First-principles data

According to DFT-PBE, TaWMo2 (Fm-3m) has a unit cell volume (Z = 4) of 261.5 Å³.

At the MACE-MPA-0 (machine-learned potential) level, CrLi8 (I4/mmm) (remark: doubtful: it relaxed to a cell whose proportions differ from the given one's by over 8%) shows a unit cell volume of 351.1 Å³ and a number of formula units Z of 2.